DFT results

Within PBEsol, B2 ScCd (Pm-3m) is found to have a unit cell volume (Z = 1) of 42.35 Å³ and a volume per atom of 21.18 Å³.

orthorhombic BaCa$_{2}$Ti$_{3}$O$_{9}$ (Cmmm) was studied in r²SCAN, where its cell volume V (30 atoms) equals 357.4 Å³.

Within r2SCAN+rVV10, monoclinic Sr$_{2}$Mg$_{2}$GaSn (P2$_{1}$/m) is found to have a cell volume V of 344.7 Å³, a number of formula units Z of 2 and a volume per atom of 28.72 Å³.

Within r²SCAN, rhombohedral Ba$_{2}$NbSbO$_{6}$ (R3) is found to have a unit-cell volume (hexagonal axes) of 492.6 Å³, a number of formula units Z of 3 and a volume per atom of 16.42 Å³.

Within r²SCAN, Na2ZnGe5 (I-42d) is found to have a conventional cell volume of 662.7 Å³, a number of formula units Z of 4 and a volume per atom of 20.71 Å³.

tetragonal LaZrPd$_{2}$ (P4/mmm) was studied in BEEF-vdW, where its volume of the unit cell equals 88.48 Å³ and its number of atoms in the cell equals 4.

Within r²SCAN, monoclinic CsRb$_{2}$LuF$_{6}$ (P2$_{1}$/c) is found to have a unit-cell volume of 846.0 Å³ and a number of atoms in the cell of 40.

orthorhombic Li$_{3}$BO (Immm) was studied in r²SCAN, where its unit cell volume (Z = 4) equals 204.2 Å³.

hexagonal Mg$_{4}$MnRh (P6$_{2}$22) was studied in PBE, where its volume of the unit cell equals 346.1 Å³ and its number of atoms in the cell equals 18.

monoclinic TlSeS (P2$_{1}$/c) was studied in PBEsol, where its cell volume equals 339.2 Å³ and its number of formula units Z equals 4.

tetragonal SrAl$_{2}$HfO$_{6}$ (I$\bar{4}$2m) was studied in LDA, where its cell volume V (20 atoms) equals 195.3 Å³.

Within r²SCAN, trigonal GaAlN$_{2}$ (P3m1) is found to have a cell volume V of 130.7 Å³ and a number of formula units Z of 3.

Ba6Au2N (P21/c) was studied in r²SCAN, where its volume of the conventional unit cell equals 701.3 Å³ and its number of atoms in the cell equals 18.

Within r²SCAN, simple cubic germanium is found to have a unit cell volume of 19.17 Å³ and a number of atoms in the cell of 1.

trigonal Rb$_{2}$PtC$_{2}$ (P$\bar{3}$m1) was studied in PBE, where its conventional cell volume equals 135.9 Å³, its number of atoms in the cell equals 5 and its volume per atom equals 27.19 Å³.

monoclinic Ga$_{4}$TeSe$_{3}$ (P2/m) was studied in r2SCAN+D3(BJ), where its unit cell volume equals 416.6 Å³, its number of formula units Z equals 2 and its volume per atom equals 26.04 Å³.